Simulation summary

formula & symmetry & theory & remark & result \\
\hline
potassium manganese chloride KMnCl₃ & Pm3̄m, #221 & r2SCAN & - & net moment per formula unit 0.00 μB \\
cobalt germanide Co₃Ge₂ & P6̄m2, #187 & LDA & other calculations of this phase find no net moment & net moment 2.18 μB/formula unit \\
Y-Ru-Ga compound YRuGa₃ & Pm3̄m, #221 & r2SCAN & - & magnetic moment 0.00 μB/formula unit \\
RhCo2Ag & P3m1 & AM05 & another spin order may be lower & total magnetic moment per formula unit 3.81 Bohr magnetons \\
Pb4FeSb6S14 & P21/c & r2SCAN & - & total magnetization 0.00 μB per formula unit \\
antiperovskite Sr₃PbO & Pm3̄m, #221 & r2SCAN & - & total spin moment per formula unit 0.00 μB \\
pyrochlore Gd₂Ti₂O₇ & - & HSE06 & - & net moment 0.00 μB/formula unit \\
strontium palladium aluminum oxide Sr₂PdAlO₆ & I4/m, #87 & r2SCAN & - & total magnetization 1.0 μB per formula unit \\
zinc indium tantalum nitride Zn₂InTaN₄ & I4̄2m, #121 & r²SCAN+rVV10 & - & magnetic moment per formula unit 0.00 μB \\
Ge₂P & F4̄3m, #216 & r2SCAN & - & total magnetic moment per formula unit 0.00 Bohr magnetons \\
vanadium manganese cobalt silicide VMn₃Co₈Si₄ & Pm3̄m, #221 & r2SCAN & - & magnetic moment 18.00 μB/formula unit \\
Ag₂HgSiS₄ & I4̄, #82 & r²SCAN+rVV10 & - & total spin moment 0.00 μB/formula unit \\
sodium zinc vanadium oxide NaZnVO₄ & Pc, #7 & r2SCAN & - & total spin moment 0.00 μB/formula unit \\
Lu3Mg2MnS8 & R-3m & r2SCAN & - & total magnetization 4.00 μB per formula unit \\
potassium neptunium chloride K₃NpCl₇ & Cm, #8 & r²SCAN+rVV10 & - & magnetic moment 3.00 μB per formula unit \\
CeYAg4In2 & P4/mmm & PBEsol & another spin order may be lower & total magnetic moment per formula unit 0.64 μB \\